First-principles data

LuCmV2O8 (I-4m2, #119) was studied in r²SCAN, where its effective density of valence states at 300 K equals 9.5e+20 per cm³, its distance to the next valence band of its spin equals 0.00 eV and its distance to the valence top of the other spin equals 0.97 eV.
Within HSE06+SOC, Cu2MgSnSe4 (P-42m) is found to have an effective density of valence states at 300 K of 2.5e+19 per cm³.
Within r²SCAN+U, MnV5(PO4)6 (P1, #1) is found to have an effective density of valence states at 300 K of 1.2e+21 per cm³, a distance to the next valence band of its spin of 0.01 eV and a distance to the valence top of the other spin of 0.20 eV.
CrP4O12 (C2/c, #15) was studied in r²SCAN+U, where its effective density of valence states at 300 K equals 1.5e+20 per cm³, its distance to the next valence band of its spin equals 0.02 eV and its distance to the valence top of the other spin equals 0.26 eV.